First-principles data

## copper gallium sulfide (CuGaS₂) (No. 31)
r²SCAN + SOC results
remark: The undoped crystal's own electrons and holes change the coefficient by 10 μV/K or more up to 10¹⁹ per cm³ at 300 K, up to 10²⁰ at 600 K and up to 10²⁰ at 900 K, and the second set's often at heavier doping and lower temperature too. Those values, of which some even have their sign reversed, hang on the gap, and on giving electrons and holes the same relaxation time. r2SCAN can close a real gap. HSE06 gives these bands a gap of 0.73 eV
σcc/τ at zero doping and T = 300 K: 0.64 ×10¹⁸ per Ω m s
σcc/τ at zero doping and T = 600 K: 1.9 ×10¹⁸ per Ω m s
σcc/τ at zero doping and T = 900 K: 3.3 ×10¹⁸ per Ω m s

## ordered ZnGe₀.₅Si₀.₅As₂ (No. 121)
HSE06 + SOC results
ratio of electrical conductivity to relaxation time at 300 K without doping: 0.0010 ×10¹⁸ per Ω m s
ratio of electrical conductivity to relaxation time at 600 K without doping: 0.11 ×10¹⁸ per Ω m s
ratio of electrical conductivity to relaxation time at 900 K without doping: 0.70 ×10¹⁸ per Ω m s

## ordered BaTe₀.₅Se₁.₅ (No. 71)
r²SCAN + SOC results
remark: The undoped crystal's own electrons and holes change the coefficient by 10 μV/K or more up to 10²¹ per cm³ at 300 K, up to 10²¹ at 600 K and up to 10²¹ at 900 K, and the second set's often at heavier doping and lower temperature too. Those values, of which some even have their sign reversed, hang on the overlap, and on giving electrons and holes the same relaxation time. r2SCAN can close a real gap. HSE06 gives these bands no gap
σcc/τ at zero doping and T = 600 K: 0.40 ×10¹⁸ per Ω m s
σcc/τ at zero doping and T = 900 K: 0.42 ×10¹⁸ per Ω m s

## HfNi₃ (No. 166)
HSE06 + SOC results
undoped electrical conductivity over relaxation time along the a axis at 300 K: 110 ×10¹⁸ per Ω m s
undoped electrical conductivity over relaxation time along the a axis at 600 K: 120 ×10¹⁸ per Ω m s
undoped electrical conductivity over relaxation time along the a axis at 900 K: 120 ×10¹⁸ per Ω m s
σcc/τ at zero doping and T = 300 K: 170 ×10¹⁸ per Ω m s
σcc/τ at zero doping and T = 600 K: 160 ×10¹⁸ per Ω m s
σcc/τ at zero doping and T = 900 K: 160 ×10¹⁸ per Ω m s

## PtTi₃S₈ (No. 166)
HSE06 + SOC results
undoped electrical conductivity over relaxation time along the a axis at 600 K: 0.0069 ×10¹⁸ per Ω m s
undoped electrical conductivity over relaxation time along the a axis at 900 K: 0.16 ×10¹⁸ per Ω m s
σcc/τ at zero doping and T = 600 K: 0.00074 ×10¹⁸ per Ω m s
σcc/τ at zero doping and T = 900 K: 0.016 ×10¹⁸ per Ω m s

## Y₃Ag₃SnS₈ (No. 166)
r²SCAN + SOC results
remark: The undoped crystal's own electrons and holes change the coefficient by 10 μV/K or more up to 10¹⁹ per cm³ at 600 K and up to 10²⁰ at 900 K, and the second set's often at heavier doping and lower temperature too. Those values, of which some even have their sign reversed, hang on the gap, and on giving electrons and holes the same relaxation time. r2SCAN usually makes a gap too narrow. HSE06 gives these bands a gap of 1.05 eV
ratio of electrical conductivity to relaxation time at 300 K without doping: 0.00060 ×10¹⁸ per Ω m s
ratio of electrical conductivity to relaxation time at 600 K without doping: 0.12 ×10¹⁸ per Ω m s
ratio of electrical conductivity to relaxation time at 900 K without doping: 0.91 ×10¹⁸ per Ω m s

## BaBiSe₂F (No. 129)
HSE06 + SOC results
undoped electrical conductivity over relaxation time along the a axis at 300 K: 0.00047 ×10¹⁸ per Ω m s
undoped electrical conductivity over relaxation time along the a axis at 600 K: 0.17 ×10¹⁸ per Ω m s
undoped electrical conductivity over relaxation time along the a axis at 900 K: 1.4 ×10¹⁸ per Ω m s

## nevskite (bismuth monoselenide)
HSE06 + SOC results
undoped electrical conductivity over relaxation time along the a axis at 300 K: 13 ×10¹⁸ per Ω m s
undoped electrical conductivity over relaxation time along the a axis at 600 K: 20 ×10¹⁸ per Ω m s
undoped electrical conductivity over relaxation time along the a axis at 900 K: 26 ×10¹⁸ per Ω m s

## TaGa3 (I4/mmm)
r²SCAN + SOC results
remark: The undoped crystal's own electrons and holes change the coefficient by 10 μV/K or more up to 10²¹ per cm³ at 300 K, up to 10²¹ at 600 K and up to 10²¹ at 900 K, and the second set's often at heavier doping and lower temperature too. Those values, of which some even have their sign reversed, hang on the overlap, and on giving electrons and holes the same relaxation time. HSE06 gives these bands no gap
ratio of electrical conductivity to relaxation time at 300 K without doping: 81 ×10¹⁸ per Ω m s
ratio of electrical conductivity to relaxation time at 600 K without doping: 92 ×10¹⁸ per Ω m s
ratio of electrical conductivity to relaxation time at 900 K without doping: 100 ×10¹⁸ per Ω m s

## CuSbAs₂ (No. 122)
r²SCAN + SOC results
remark: The undoped crystal's own electrons and holes change the coefficient by 10 μV/K or more up to 10²⁰ per cm³ at 300 K, up to 10²⁰ at 600 K and up to 10²¹ at 900 K, and the second set's often at heavier doping and lower temperature too. Those values hang on the overlap, and on giving electrons and holes the same relaxation time. r2SCAN can close a real gap. HSE06 gives these bands no gap
undoped electrical conductivity over relaxation time along the a axis at 300 K: 33 ×10¹⁸ per Ω m s
undoped electrical conductivity over relaxation time along the a axis at 600 K: 40 ×10¹⁸ per Ω m s
undoped electrical conductivity over relaxation time along the a axis at 900 K: 50 ×10¹⁸ per Ω m s
σcc/τ at zero doping and T = 300 K: 38 ×10¹⁸ per Ω m s
σcc/τ at zero doping and T = 600 K: 44 ×10¹⁸ per Ω m s
σcc/τ at zero doping and T = 900 K: 53 ×10¹⁸ per Ω m s

## BaAu₂SiSe₃S (No. 1)
r²SCAN + SOC results
remark: The undoped crystal's own electrons and holes change the coefficient by 10 μV/K or more up to 10¹⁸ per cm³ at 900 K, and the second set's often at heavier doping and lower temperature too. Those values hang on the gap, and on giving electrons and holes the same relaxation time. r2SCAN usually makes a gap too narrow. HSE06 gives these bands a gap of 1.41 eV
intrinsic σ/τ along the most conductive axis at 600 K: 0.00027 ×10¹⁸ per Ω m s
intrinsic σ/τ along the most conductive axis at 900 K: 0.011 ×10¹⁸ per Ω m s
σ2/τ (undoped, 600 K): 0.00020 ×10¹⁸ per Ω m s
σ2/τ (undoped, 900 K): 0.0087 ×10¹⁸ per Ω m s
σ/τ (no doping, third principal direction, T = 600 K): 0.00018 ×10¹⁸ per Ω m s
σ/τ (no doping, third principal direction, T = 900 K): 0.0078 ×10¹⁸ per Ω m s

## CdSnAsP (No. 24)
HSE06 + SOC results
ratio of electrical conductivity to relaxation time at 600 K without doping: 0.0020 ×10¹⁸ per Ω m s
ratio of electrical conductivity to relaxation time at 900 K without doping: 0.043 ×10¹⁸ per Ω m s

## HgZn2Te3 (Cc)
r²SCAN + SOC results
remark: The undoped crystal's own electrons and holes change the coefficient by 10 μV/K or more up to 10¹⁸ per cm³ at 900 K, and the second set's often at heavier doping and lower temperature too. Those values hang on the gap, and on giving electrons and holes the same relaxation time. r2SCAN usually makes a gap too narrow. HSE06 gives these bands a gap of 1.14 eV
intrinsic σ/τ along the most conductive axis at 600 K: 0.0024 ×10¹⁸ per Ω m s
intrinsic σ/τ along the most conductive axis at 900 K: 0.046 ×10¹⁸ per Ω m s
σ2/τ (undoped, 600 K): 0.0023 ×10¹⁸ per Ω m s
σ2/τ (undoped, 900 K): 0.044 ×10¹⁸ per Ω m s
σ/τ (no doping, third principal direction, T = 600 K): 0.0022 ×10¹⁸ per Ω m s
σ/τ (no doping, third principal direction, T = 900 K): 0.042 ×10¹⁸ per Ω m s

## Sc2TeSe2 (Immm)
HSE06 + SOC results
ratio of electrical conductivity to relaxation time at 600 K without doping: 6e-05 ×10¹⁸ per Ω m s
ratio of electrical conductivity to relaxation time at 900 K without doping: 0.0050 ×10¹⁸ per Ω m s

## Zr₂RuPdSb₂ (No. 122)
HSE06 + SOC results
undoped electrical conductivity over relaxation time along the a axis at 600 K: 0.00012 ×10¹⁸ per Ω m s
undoped electrical conductivity over relaxation time along the a axis at 900 K: 0.010 ×10¹⁸ per Ω m s
σcc/τ at zero doping and T = 600 K: 9.2e-05 ×10¹⁸ per Ω m s
σcc/τ at zero doping and T = 900 K: 0.0070 ×10¹⁸ per Ω m s

## tungsten digermanide (WGe₂) (No. 62)
HSE06 + SOC results
σcc/τ at zero doping and T = 300 K: 38 ×10¹⁸ per Ω m s
σcc/τ at zero doping and T = 600 K: 38 ×10¹⁸ per Ω m s
σcc/τ at zero doping and T = 900 K: 39 ×10¹⁸ per Ω m s